Formula, Space group, Method, Result
film of PbTiO₃(210) (P4mm) on BiOF(001) (P4/nmm), -, r2SCAN+rVV10, work of separation (WoS) 1.07 J/m^2; d_min (film–substrate) 2.03 Å; interfacial dipole energy 0.598 eV
monoclinic Zr₅N₂ (zirconium nitride), #15, r²SCAN, shear modulus 74 GPa; elastic modulus 192 GPa
Ba2MnNbO6, Pnma, HSE, max abs(m) in Mn atomic spheres 3.36 μB
trigonal InAlMo₂O₈ (indium aluminum molybdenum oxide), #164, SevenNet-l3i5 (machine-learned potential), lowest zone-centre optic mode frequency (negative when imaginary) -46.30 cm^-1